Computed values

K3GaF6 (potassium hexafluorogallate) (R-3) was studied in r2SCAN meta-GGA, where its electron DOS effective mass equals 0.56 m_0, its conduction-band effective DOS at room temperature equals 1e+19 cm⁻³, its energy separation between the two lowest conduction bands equals 3.51 eV, its effective hole mass equals 26 m_0, its effective hole mass for density of states calculations equals 26 m_0 and its 300 K effective density of valence-band states N_V equals 3.3e+21 cm⁻³.
CsInCl2F2 (P4/mmm) was studied in r²SCAN+rVV10, where its electron DOS effective mass equals 0.44 m_0, its conduction-band effective DOS at room temperature equals 7.2e+18 cm⁻³, its energy separation between the two lowest conduction bands equals 2.47 eV, its effective hole mass equals 5.6 m_0, its effective hole mass for density of states calculations equals 15 m_0 and its 300 K effective density of valence-band states N_V equals 1.4e+21 cm⁻³.
Within r2SCAN meta-GGA, Na2CaNbF8 (I-4m2) is found to have an electron DOS effective mass of 7.7 m_0, a conduction-band effective DOS at room temperature of 5.4e+20 cm⁻³, a splitting between the lowest CB and the next like-spin CB of 2.35 eV, an opposite-spin CB edge relative to the overall CB minimum of 0.62 eV, an effective hole mass of 27 m_0 and an effective hole mass for density of states calculations of 16 m_0.
Sr2PbNiO5 (Cmc21) was studied in r²SCAN+U, where its electron DOS effective mass equals 0.41 m_0, its conduction-band effective DOS at room temperature equals 6.5e+18 cm⁻³, its splitting between the lowest CB and the next like-spin CB equals 0.74 eV, its effective hole mass equals 3.7 m_0, its effective hole mass for density of states calculations equals 5.5 m_0 and its 300 K effective density of valence-band states N_V equals 3.2e+20 cm⁻³.
Within r²SCAN+rVV10, C6H15Cl3N3P3 (P-1) is found to have an electron DOS effective mass of 3.4 m_0, a conduction-band effective DOS at room temperature of 1.6e+20 cm⁻³, an energy separation between the two lowest conduction bands of 0.00 eV, an effective hole mass of 2.2 m_0, an effective hole mass for density of states calculations of 4.0 m_0 and a 300 K effective density of valence-band states N_V of 2e+20 cm⁻³.
Fr2LiGdAt6 (Fm-3m) was studied in r²SCAN+rVV10, where its electron DOS effective mass equals 27 m_0, its conduction-band effective DOS at room temperature equals 3.4e+21 cm⁻³, its splitting between the lowest CB and the next like-spin CB equals 0.04 eV, its effective hole mass equals 1.0 m_0, its effective hole mass for density of states calculations equals 4.2 m_0 and its 300 K effective density of valence-band states N_V equals 2.2e+20 cm⁻³.
Within r²SCAN+rVV10, HgZnSe2 (Pna21) is found to have an electron DOS effective mass of 0.057 m_0, a conduction-band effective DOS at room temperature of 3.4e+17 cm⁻³, an energy separation between the two lowest conduction bands of 1.19 eV, an effective hole mass of 0.89 m_0, an effective hole mass for density of states calculations of 1.3 m_0 and a 300 K effective density of valence-band states N_V of 3.6e+19 cm⁻³.
Within r²SCAN+rVV10, Hg3USe2Cl6 (C2/m) is found to have an electron DOS effective mass of 1.0 m_0, a conduction-band effective DOS at room temperature of 2.5e+19 cm⁻³, a splitting between the lowest CB and the next like-spin CB of 0.29 eV, an opposite-spin CB edge relative to the overall CB minimum of 0.00 eV, an effective hole mass of 38 m_0 and an effective hole mass for density of states calculations of 9.2 m_0.
Within r²SCAN+rVV10, ordered SnTe0.25S0.75 (Pmn21) is found to have an electron DOS effective mass of 1.2 m_0, a conduction-band effective DOS at room temperature of 3.2e+19 cm⁻³, an energy separation between the two lowest conduction bands of 0.00 eV, an effective hole mass of 0.25 m_0, an effective hole mass for density of states calculations of 1.4 m_0 and a 300 K effective density of valence-band states N_V of 4.1e+19 cm⁻³.
MgFeGeO4 (Imma) was studied in r²SCAN+U, where its electron DOS effective mass equals 0.40 m_0, its conduction-band effective DOS at room temperature equals 6.3e+18 cm⁻³, its splitting between the lowest CB and the next like-spin CB equals 1.17 eV, its effective hole mass equals 9.3 m_0, its effective hole mass for density of states calculations equals 10 m_0 and its 300 K effective density of valence-band states N_V equals 8e+20 cm⁻³.
Sr3PtP2 (Pnma) was studied in r²SCAN+rVV10, where its electron DOS effective mass equals 1.2 m_0, its conduction-band effective DOS at room temperature equals 3.1e+19 cm⁻³, its energy separation between the two lowest conduction bands equals 0.00 eV, its effective hole mass equals 0.55 m_0, its effective hole mass for density of states calculations equals 1.9 m_0 and its 300 K effective density of valence-band states N_V equals 6.8e+19 cm⁻³.
Within r2SCAN meta-GGA, Sr2La2MgTi3O12 (P21/c) is found to have an electron DOS effective mass of 1.2 m_0, a conduction-band effective DOS at room temperature of 3.4e+19 cm⁻³, an energy separation between the two lowest conduction bands of 0.22 eV, an effective hole mass of 2.8 m_0, an effective hole mass for density of states calculations of 5.0 m_0 and a 300 K effective density of valence-band states N_V of 2.8e+20 cm⁻³.
Within r²SCAN+rVV10, CsTl3Cl4 (Cmmm) is found to have an electron DOS effective mass of 0.87 m_0, a conduction-band effective DOS at room temperature of 2.1e+19 cm⁻³, an energy separation between the two lowest conduction bands of 0.36 eV, an effective hole mass of 0.55 m_0, an effective hole mass for density of states calculations of 0.83 m_0 and a 300 K effective density of valence-band states N_V of 1.9e+19 cm⁻³.
Within r²SCAN+rVV10, In2ZrBr2Cl4 (C2/m) is found to have an electron DOS effective mass of 3.6 m_0, a conduction-band effective DOS at room temperature of 1.7e+20 cm⁻³, an energy separation between the two lowest conduction bands of 0.00 eV, an effective hole mass of 0.87 m_0, an effective hole mass for density of states calculations of 1.4 m_0 and a 300 K effective density of valence-band states N_V of 4.2e+19 cm⁻³.
LiBi2TaS6 (R3) was studied in r2SCAN meta-GGA, where its electron DOS effective mass equals 2.5 m_0, its conduction-band effective DOS at room temperature equals 1e+20 cm⁻³, its energy separation between the two lowest conduction bands equals 0.18 eV, its effective hole mass equals 0.85 m_0, its effective hole mass for density of states calculations equals 2.9 m_0 and its 300 K effective density of valence-band states N_V equals 1.2e+20 cm⁻³.
Ag2ReCl6 (R-3) was studied in r²SCAN+rVV10, where its electron DOS effective mass equals 4.1 m_0, its conduction-band effective DOS at room temperature equals 2.1e+20 cm⁻³, its splitting between the lowest CB and the next like-spin CB equals 0.09 eV, its effective hole mass equals 2.3 m_0, its effective hole mass for density of states calculations equals 2.9 m_0 and its 300 K effective density of valence-band states N_V equals 1.3e+20 cm⁻³.
Within r2SCAN meta-GGA, MoO3 (molybdenum(VI) oxide) (P4/nmm) is found to have an electron DOS effective mass of 1.2 m_0, a conduction-band effective DOS at room temperature of 3.4e+19 cm⁻³, an energy separation between the two lowest conduction bands of 1.53 eV, an effective hole mass of 1.5 m_0, an effective hole mass for density of states calculations of 4.6 m_0 and a 300 K effective density of valence-band states N_V of 2.5e+20 cm⁻³.
Within r²SCAN+rVV10, K2ReI4Cl2 (C2/m) is found to have an electron DOS effective mass of 6.2 m_0, a conduction-band effective DOS at room temperature of 3.8e+20 cm⁻³, a splitting between the lowest CB and the next like-spin CB of 0.07 eV, an effective hole mass of 1.8 m_0, an effective hole mass for density of states calculations of 2.5 m_0 and a 300 K effective density of valence-band states N_V of 9.7e+19 cm⁻³.
Within r2SCAN meta-GGA, PtS2 (Pnma) is found to have an electron DOS effective mass of 1.9 m_0, a conduction-band effective DOS at room temperature of 6.5e+19 cm⁻³, an energy separation between the two lowest conduction bands of 0.25 eV, an effective hole mass of 1.2 m_0, an effective hole mass for density of states calculations of 3.5 m_0 and a 300 K effective density of valence-band states N_V of 1.7e+20 cm⁻³.
K2TlAlF6 (R-3) was studied in r2SCAN meta-GGA, where its electron DOS effective mass equals 1.5 m_0, its conduction-band effective DOS at room temperature equals 4.6e+19 cm⁻³, its energy separation between the two lowest conduction bands equals 1.32 eV, its effective hole mass equals 14 m_0, its effective hole mass for density of states calculations equals 27 m_0 and its 300 K effective density of valence-band states N_V equals 3.6e+21 cm⁻³.
Within r²SCAN+U+rVV10, C3H8CoN2O6 (P212121) is found to have an electron DOS effective mass of 18 m_0, a conduction-band effective DOS at room temperature of 2e+21 cm⁻³, a splitting between the lowest CB and the next like-spin CB of 0.00 eV, an effective hole mass of 20 m_0, an effective hole mass for density of states calculations of 16 m_0 and a 300 K effective density of valence-band states N_V of 1.6e+21 cm⁻³.
Within r²SCAN+rVV10, Cs5Rb3Cl8 (R-3m) is found to have an electron DOS effective mass of 0.42 m_0, a conduction-band effective DOS at room temperature of 6.9e+18 cm⁻³, an energy separation between the two lowest conduction bands of 0.39 eV, an effective hole mass of 2.4 m_0, an effective hole mass for density of states calculations of 14 m_0 and a 300 K effective density of valence-band states N_V of 1.3e+21 cm⁻³.
Within r2SCAN meta-GGA, Li3In3RhO8 (R-3m) is found to have an electron DOS effective mass of 1.6 m_0, a conduction-band effective DOS at room temperature of 5.3e+19 cm⁻³, a splitting between the lowest CB and the next like-spin CB of 2.64 eV, an opposite-spin CB edge relative to the overall CB minimum of 2.18 eV, an effective hole mass of 8.4 m_0 and an effective hole mass for density of states calculations of 9.2 m_0.
Zr2PdPtSn2 (Pm) was studied in r2SCAN meta-GGA, where its electron DOS effective mass equals 0.78 m_0, its conduction-band effective DOS at room temperature equals 1.7e+19 cm⁻³, its energy separation between the two lowest conduction bands equals 0.15 eV, its effective hole mass equals 0.82 m_0, its effective hole mass for density of states calculations equals 2.5 m_0 and its 300 K effective density of valence-band states N_V equals 1e+20 cm⁻³.